Computed values

1. FeScW (space group #74): DFT-r2SCAN absolute local spin moment on Fe including SOC 2.27 μ_B
2. MgSr₂ (space group #139): DFT-r2SCAN shear modulus μ 10.5 GPa, Young's modulus 25.9 GPa, Poisson's ratio 0.23, density ρ 2.54 g/cm^3, bulk modulus of elasticity 16.2 GPa, universal elastic anisotropy (A_U) 0.70
3. F₈HgK₃Rb₃ (space group #166): DFT-r2SCAN vibrational free energy F_vib at T = 50 K 28 meV atom⁻¹, vibrational free energy F_vib at T = 100 K 23 meV atom⁻¹, vibrational free energy F_vib at T = 200 K 1 meV atom⁻¹, vibrational free energy F_vib at T = 298 K -31 meV atom⁻¹, vibrational free energy F_vib at T = 600 K -174 meV atom⁻¹, vibrational free energy F_vib at T = 1000 K -424 meV atom⁻¹
4. AgAl₄ (space group #87): DFT-r2SCAN σ_abs/V for a small spherical nanoparticle in water at λ = 400–700 nm 6.2 μm²/μm³, σ_abs/V for a small spherical nanoparticle in water at λ = 700–1350 nm 1.5 μm²/μm³
5. Li2O2 (space group C2/m), Li vacancy, in equilibrium with the phases into which the crystal would decompose: r2SCAN with HSE06 band edges (remark: further charges may be stable) E_f(q = 0, E_F = E_VBM) 0.38 eV, E_f(q = -1, E_F = E_VBM) 2.43 eV
6. AsCu₂MgSe₄ (space group #121): DFT-r2SCAN hyperbolic bandwidth 0.00 eV, ⟨ε_2^inter⟩ (800–2500 nm) 5.4
7. CdTe₂Zn (space group #115), (1 0 0) surface plane, outermost layer CdTe, subsurface ZnTe, from the bulk band edges: r2SCAN+rVV10 surface electron affinity (EA) 3.97 eV
8. orthorhombic CuGeO3 (space group Pmma): rVV10 (remark: not the ground state) largest on-site spin moment 0.646 μ_B
9. Ir₄Sc₅Si₁₀ (space group #127), (2 1 0) surface plane, outermost layer half a plane of Si, subsurface ScIr (out of ScIr₂), Si, ScSi, ScSi, half a plane of Si and Si: DFT-r2SCAN work function 4.52 eV
10. CdK₂O₂ (space group #60): DFT-r2SCAN B_0 47 GPa
11. cubic GaN(111)A on hexagonal WSe₂(0001): r2SCAN+rVV10 with HSE06 band edges valence band offset of GaN with respect to WSe₂ -0.343 eV, conduction band offset of GaN with respect to WSe₂ 1.24 eV
12. BiLiS₂ (space group #166): DFT-r2SCAN shortest Li–S distance 2.74 angstrom, shortest Bi–S distance 2.83 angstrom
13. NiRhSc₂ (space group #123): DFT-r2SCAN unscreened Drude plasma energy 5.71 eV, smallest principal Drude plasma energy ħω_p 5.10 eV, lowest bulk plasmon energy 12.57 eV, negative of the ratio of the real to the imaginary part of the permittivity at 633 nm 0.39, total solar absorptance of an opaque surface 41 %, luminous transmittance of a 10 nm thick film 50 %
14. CuPd₅ (space group #123): MACE-MPA-0 (machine-learned potential) lowest optical-branch frequency at the BZ center (negative for an imaginary mode) 70.43 1/cm
15. FeRu₄Ti₅ (space group #123): DFT-r2SCAN resistivity–mean free path product along the worst axis 39.4 ×10⁻¹⁶ Ω m²
16. O₄PdS (space group #84), T/K = 300: DFT-r2SCAN phonon thermal conductivity in the a direction inside one 100 nm grain 8.6 W/mK, κ_L along b in a single 100 nm grain 8.6 W/mK, lattice thermal conductivity κ_L of an individual 100 nm crystallite along the c axis 9.5 W/mK
17. Sc6Ru4FeCo (space group P4/mmm), +1% uniaxial strain along [100]: DFT-PBEsol magnetic moment per atom 0.12 μB per atom
18. Ag₄Ca₃In (space group #123): DFT-r2SCAN unscreened Drude plasma energy 4.92 eV, smallest principal Drude plasma energy ħω_p 4.62 eV, lowest bulk plasmon energy 8.17 eV, negative of the ratio of the real to the imaginary part of the permittivity at 633 nm 1.1, total solar absorptance of an opaque surface 26 %, luminous transmittance of a 10 nm thick film 38 %
19. InNaPo₂ (space group #140): DFT-r2SCAN r²SCAN energy gap without spin-orbit interaction 0.49 eV
20. Ca₃Ge₂Ni₄ (space group #12): DFT-r2SCAN (remark: metallic, and in good metals electrons carry most of the heat) K/μ 2.31, longitudinal wave velocity 4.90 km/s, v_t 2.57 km/s, average elastic wave velocity v_m 2.87 km/s, Debye temperature 325 K, glass limit of κ_lat 0.81 W/mK
21. IrN2 (space group P21/c), at 600 K: DFT-r2SCAN 100 × F_cubic/F_harmonic at classical thermal displacements 12, four-phonon share of heat-carrying phonon scattering in per cent 4, 100 × κ_C/(κ_P + κ_C) 0.00
22. N₄TiV₃ (space group #221), single aluminum impurity atom: DFT-r2SCAN (remark: it replaces V) enthalpy of solution at saturation 0.38 eV, solute relaxation volume -1.5 Å³ per solute atom
23. ClF₃Fr (space group #139): DFT-HSE06 theoretical energy band gap 4.65 eV
24. Ir₂Mg₂P (space group #127): DFT-PBEsol (remark: doubtful: the cell is unstable against strain in DFT) C11 172.9 GPa, C12 282.2 GPa, C13 80.94 GPa, C33 186.8 GPa, C44 39.58 GPa